First-principles data

Task: estimate the DFT (r2SCAN) result for Ti₂CdN [No. 63].
Answer: density 6.543 g/cm^3, mean nearest-neighbour distance 2.216 Å, a 3.028 Å, unit cell dimension b 17.45 Å, c 4.267 Å and mean distance between the Ti site and its first-shell neighbors 2.090 Å